Calculated properties

Task: estimate the r2SCAN meta-GGA result for a Bi substitutional on Ba in scheelite-type BaO$_4$W (space group I4$_1$/a) (site fraction 1/4).
Answer: calculated widest gap near the Fermi level 3.272 eV and calculated gap between filled and empty levels 0.899 eV

Task: estimate the LC-ωPBE result for a Mn substitutional on Si (site 2 of 4) in 8H-CSi (space group P6$_3$mc) (doped with 3.12% manganese) (remark: doubtful: the k-mesh, or the interpolation on it, may be too coarse).
Answer: calculated widest gap near the Fermi level 2.776 eV and calculated gap between filled and empty levels 2.776 eV
As measured, undoped CSi (8H, P63mc) has a band gap of 2.86 eV (indirect, exciton gap).

Task: estimate the r2SCAN meta-GGA result for Ga3B4P7 (space group I-4m2).
Answer: calculated widest gap near the Fermi level 0.641 eV and calculated gap between filled and empty levels 0.641 eV

Task: estimate the MN12-SX result for a neutral S interstitial in monoclinic ordered Mg$_{0.4}$Cd$_{0.6}$S$_{0.2}$Se$_{0.8}$ (space group Cm) (30-atom supercell).
Answer: calculated widest gap near the Fermi level 2.105 eV and calculated gap between filled and empty levels 2.105 eV

Task: estimate the DFT (PBEsol) result for a S substitutional on O (site 1 of 4) in monoclinic GeNa$_2$O$_4$Zn (space group Pc) (site fraction 1/16).
Answer: calculated widest gap near the Fermi level 2.416 eV and calculated gap between filled and empty levels 2.416 eV

Q: What does revTPSS give for an Au substitutional on Cd in rhombohedral CdInPS (space group R3m) (site fraction 1/7)?
A: The calculated widest gap near the Fermi level is 0.725 eV and the calculated gap between filled and empty levels is 0.000 eV.

Q: What does HSE06 hybrid DFT give for a neutral S vacancy in monoclinic Al$_2$Cs$_2$P$_2$S (space group C2/m) (35-atom supercell)?
A: The calculated widest gap near the Fermi level is 1.504 eV and the calculated gap between filled and empty levels is 1.504 eV.

Task: estimate the DD-PBE0 result for monoclinic Cd$_2$S$_3$Zn (space group Cm).
Answer: calculated widest gap near the Fermi level 2.648 eV and calculated gap between filled and empty levels 2.648 eV

Q: What does evGW0@r2SCAN give for a Cr substitutional on Si in wurtz-stannite Cu$_2$HgS$_4$Si (site fraction 1/4)?
A: The calculated widest gap near the Fermi level is 0.948 eV and the calculated gap between filled and empty levels is 0.948 eV.

Task: estimate the DD-r2SCANH result for Ag substituting for Pb (site 2 of 3) in Pb3TiO5 (space group P21) (8.33% Ag) (remark: doubtful).
Answer: calculated widest gap near the Fermi level 2.136 eV

Task: estimate the SCAN+rVV10 result for monoclinic AgAsSnTe$_3$ (space group P2$_1$/m).
Answer: calculated widest gap near the Fermi level 0.430 eV and calculated gap between filled and empty levels 0.430 eV

Task: estimate the rMS-RPBEl result for a Sb substitutional on Te in rhombohedral H$_2$HfTe (space group R3m) (site fraction 1/16).
Answer: calculated widest gap near the Fermi level 0.358 eV and calculated gap between filled and empty levels 0.000 eV